First-principles data

Mg$_{2}$InO$_{4}$ (space group Cm) by r2SCAN (remark: the magnetic order is undecided) → maximum magnetic moment on an individual atom 0.11 μ_B, magnetic polarization J 0.02 T, magnitude of the spin polarization at the Fermi level 90 %
MnAl$_{3}$ (space group I4/mmm) by r2SCAN → maximum magnetic moment on an individual atom 2.91 μ_B, magnetic polarization J 0.00 T, magnitude of the spin polarization at the Fermi level 0.00 %, energy change from FM to the most stable non-FM ordering -41 meV per magnetic atom
Sc$_{2}$Cr$_{3}$N$_{6}$ (space group P6$_{3}$/mcm) by r2SCAN → maximum magnetic moment on an individual atom 0.98 μ_B, magnetic polarization J 0.00 T, magnitude of the spin polarization at the Fermi level 98 %, energy change from FM to the most stable non-FM ordering -22 meV per magnetic atom
Ta$_{2}$Ni$_{3}$Ge (space group P6$_{3}$/mmc) by r2SCAN → maximum magnetic moment on an individual atom 0.59 μ_B, magnetic polarization J 0.44 T, magnitude of the spin polarization at the Fermi level 3 %, energy change from FM to the most stable non-FM ordering 20 meV per magnetic atom
GdPt2O4 (space group I41/a) by r2SCAN (remark: the magnetic order is undecided) → maximum magnetic moment on an individual atom 6.88 μ_B, magnetic polarization J 0.00 T, magnitude of the spin polarization at the Fermi level 0.00 %, energy change from FM to the most stable non-FM ordering 0.0 meV per magnetic atom
Pu$_{3}$O$_{4}$Te (space group P4/mmm) by r2SCAN (remark: the magnetic order is undecided) → maximum magnetic moment on an individual atom 4.11 μ_B, magnetic polarization J 1.16 T, magnitude of the spin polarization at the Fermi level 100 %
Li$_{17}$MnN$_{6}$ (space group Pmmm) by r2SCAN → maximum magnetic moment on an individual atom 3.17 μ_B, magnetic polarization J 0.00 T, energy change from FM to the most stable non-FM ordering -201 meV per magnetic atom
TiFeAs (space group P$\bar{6}$2m) by r2SCAN → maximum magnetic moment on an individual atom 2.19 μ_B, magnetic polarization J 0.00 T, magnitude of the spin polarization at the Fermi level 0.00 %, energy change from FM to the most stable non-FM ordering -85 meV per magnetic atom
NaSr$_{3}$Nb$_{6}$W$_{3}$Te$_{3}$O$_{36}$ (space group P1) by r2SCAN → maximum magnetic moment on an individual atom 0.19 μ_B, magnetic polarization J 0.02 T, magnitude of the spin polarization at the Fermi level 49 %
Ca$_{3}$YSi$_{4}$ (space group Pmm2) by r2SCAN (remark: the magnetic order is undecided) → maximum magnetic moment on an individual atom 0.13 μ_B, magnetic polarization J 0.05 T, magnitude of the spin polarization at the Fermi level 13 %
Pr2RuO5 (space group P4/n) by r2SCAN (remark: 4f moments left out) → maximum magnetic moment on an individual atom 1.06 μ_B, magnetic polarization J 0.00 T, energy change from FM to the most stable non-FM ordering -84 meV per magnetic atom
Fe$_{4}$Ge$_{3}$F$_{24}$ (space group R$\bar{3}$) by r2SCAN+U+rVV10 → maximum magnetic moment on an individual atom 4.08 μ_B, magnetic polarization J 0.32 T, energy change from FM to the most stable non-FM ordering -67.2 meV per magnetic atom
Mg$_{3}$Mo$_{2}$O$_{6}$ (space group C2/c) by r2SCAN+U → maximum magnetic moment on an individual atom 1.69 μ_B, magnetic polarization J 0.00 T
CaV5O7 (space group P21) by r2SCAN+U → maximum magnetic moment on an individual atom 2.10 μ_B, magnetic polarization J 0.00 T, energy change from FM to the most stable non-FM ordering -162 meV per magnetic atom
CrVTe$_{4}$ (space group P2/m) by r2SCAN+rVV10 → maximum magnetic moment on an individual atom 3.43 μ_B, magnetic polarization J 0.00 T, magnitude of the spin polarization at the Fermi level 0.00 %, energy change from FM to the most stable non-FM ordering -36 meV per magnetic atom
Hf$_{2}$Mn (space group Fd$\bar{3}$m) by r2SCAN → maximum magnetic moment on an individual atom 3.04 μ_B, magnetic polarization J 0.00 T, magnitude of the spin polarization at the Fermi level 0.00 %, energy change from FM to the most stable non-FM ordering -120 meV per magnetic atom
Dy$_{2}$NiReO$_{6}$ (space group P2$_{1}$/c) by r2SCAN+U (remark: 4f moments left out) → maximum magnetic moment on an individual atom 1.64 μ_B, magnetic polarization J 0.10 T, energy change from FM to the most stable non-FM ordering -79 meV per magnetic atom
GeReO$_{4}$ (space group C2/m) by r2SCAN → maximum magnetic moment on an individual atom 0.83 μ_B, magnetic polarization J 0.00 T, energy change from FM to the most stable non-FM ordering -165 meV per magnetic atom
Y$_{3}$InS (space group Pnma) by r2SCAN+rVV10 (remark: the magnetic order is undecided) → maximum magnetic moment on an individual atom 0.10 μ_B, magnetic polarization J 0.09 T, magnitude of the spin polarization at the Fermi level 20 %
FeGa (space group Pm$\bar{3}$m) by PBEsol (remark: the magnetic order is undecided) → maximum magnetic moment on an individual atom 0.69 μ_B, magnetic polarization J 0.33 T, magnitude of the spin polarization at the Fermi level 75 %, energy change from FM to the most stable non-FM ordering 4 meV per magnetic atom
LiV2F7 (space group C2/c) by r2SCAN (remark: the magnetic order is undecided) → maximum magnetic moment on an individual atom 1.50 μ_B, magnetic polarization J 0.42 T, energy change from FM to the most stable non-FM ordering 0.0 meV per magnetic atom